r²SCAN predicts that InNb₂Pd₈ [C2/m] has a computed band gap of 0.00 eV.
r²SCAN+rVV10 gives ThRh3C [Pm-3m] a net magnetic moment of 0.00 μB per atom.
r²SCAN gives AuOSeY [P2₁] an electron density of states mass of 2.6 m_e, an effective density of conduction states at 300 K of 1.1e+20 per cm³, a distance to the next conduction band of 0.00 eV, a hole mass of 1.0 m_e, a hole density of states mass of 2.0 m_e and an effective density of valence states at 300 K of 7.2e+19 per cm³.
r²SCAN+rVV10 and r²SCAN gives CdHgTe₂ [P4̄m2] a largest shear thickness coupling k2 of 0.2 %, a largest clamped film e31f of 0.09 C/m² and a largest harvesting figure of 0.1 GPa.
HSE predicts that Ru₄SnTa₂Zn [P4/mmm] has a net magnetic moment of 0.00 μB per atom.
r²SCAN gives AuNb₂Pd₉ [P4/mmm] a states at the Fermi level per eV per atom of its element (Nb 4d) of 0.51, a states at the Fermi level per eV per atom of its element (Pd 4d) of 0.13 and a states at the Fermi level per eV per atom of its element (Au 5d) of 0.22.
r²SCAN predicts that Mg₃N₂ [Ia3̄] has a net magnetic moment of 0.00 μB per atom.
r²SCAN predicts that H₂OSrV [I4/mcm] has a bulk modulus of 98 GPa.
r²SCAN predicts that OsW₃Zr₂ [R3̄m] has a computed band gap of 0.00 eV.
r²SCAN predicts that AgDySe₂ [P2₁2₁2₁] has an electron Frohlich coupling of 1.61, an electron polaron binding of 38 meV, an electron polaron mass of 1.3 m_e, a hole Frohlich coupling of 1.31, a hole polaron binding of 31 meV and a hole polaron mass of 0.72 m_e.
r²SCAN gives Ge₂IrSc₂ [C2/m] a states at Fermi level with spin-orbit coupling of 0.41 per eV per atom.
r²SCAN gives F₂Gd₂OSe [P6₃/m] a rms displacement at 298 K (F, c) of 0.087 Å and a rms displacement at 298 K (F, perpendicular to c) of 0.092 Å.
r²SCAN gives AgCuGaZn [P4mm] an electrons per atom (filled shells, Cu 3d) of 9.8, a band centre from the Fermi level (filled shells, Cu 3d) of -3.72 eV, an electrons per atom (filled shells, Ag 4d) of 9.8, a band centre from the Fermi level (filled shells, Ag 4d) of -5.53 eV, an electrons per atom (filled shells, Zn 3d) of 10 and a band centre from the Fermi level (filled shells, Zn 3d) of -7.93 eV.
r²SCAN+rVV10 predicts that S₅SeSn₄ [C2/m] (300 K) (remark: metallic, and in good metals electrons carry most of the heat; the lattice part leaves out scattering by electrons, so may be too high) has a lattice thermal conductivity within one 100 nm grain (a) of 0.80 W/(m K), a lattice thermal conductivity within one 100 nm grain (b) of 2.0 W/(m K) and a lattice thermal conductivity within one 100 nm grain (c) of 0.54 W/(m K).
optB88-vdW gives a thin film exposing the (112̄0) face of B₄CaNb (around 8 angstroms thick, outermost calcium swapped out for strontium) a density of states within about 0.2 eV of the Fermi level of 0.411 states/eV per atom.
r²SCAN+rVV10 predicts that Al₂BaSe₄ [P4/nbm] has a mean electron effective mass of 0.44 electron masses.